MACE-MPA-0 (machine-learned potential) gives Mg4RhCu (I422) a unit cell volume (Z = 2) of 222.0 Å³.
r2SCAN predicts that monoclinic Be2GaPN4 (Pc) has a unit cell volume (16 atoms) of 137.8 Å³.
r2SCAN predicts that hexagonal NaLa3SiS7 (P63) has a volume of the unit cell of 553.0 Å³ and a number of formula units Z of 2.
r2SCAN gives tetragonal calcium metaborate (CaB2O4) (I422) a unit cell volume (Z = 2) of 171.4 Å³ and a volume per atom of 12.24 Å³.